Calculated properties

compound & space group & functional & remark & result \\
\hline
Ru2SiAs & Pmn21 & r2SCAN & - & cell volume V 113.3 Å³; number of formula units Z 2 \\
KNa$_{2}$BN$_{2}$ & I4/mmm & r2SCAN & - & cell volume V (12 atoms) 181.7 Å³; volume per atom 15.14 Å³ \\
CaMgCu & P4/nmm & r²SCAN+D3(BJ) & - & cell volume V (Z = 2) 134.7 Å³; volume per atom 22.45 Å³ \\
thallium metaniobate & P4mm & PBEsol & doubtful: it relaxed to a cell whose proportions differ from the given one's by over 8% & cell volume V (Z = 1) 78.25 Å³ \\
HgSnCl2 & R-3m & r²SCAN+rVV10 & - & cell volume V (hexagonal axes, 12 atoms) 389.4 Å³ \\
Ni$_{3}$MnCl$_{8}$ & R-3m & r²SCAN+U+rVV10 & - & cell volume V (hexagonal axes, Z = 3) 744.8 Å³ \\
Li2CdSn & F-43m & HSE06 & - & cell volume V (Z = 4) 309.8 Å³ \\
Sc$_{2}$VAsO$_{8}$ & Amm2 & HSE06 & - & cell volume V 313.3 Å³; number of atoms in the cell 24 \\